DFT results

| Crystal | Symmetry | Method | Result |
|---|---|---|---|
| CoSr2BaF8 | P2/m | HSE | computed Eg (direct) 5.54 eV |
| SnCuLiS3 | P2_1/m | HSE | computed Eg (direct) 1.15 eV; computed band gap with SOC 1.14 eV; computed smallest direct gap including spin–orbit coupling (SOC) 1.14 eV |
| BaCaAlF7 | P2/c | HSE | computed Eg (direct) 9.50 eV; computed band gap with SOC 9.50 eV |
| CoV3O8 | P1 | HSE | computed Eg (direct) 2.25 eV |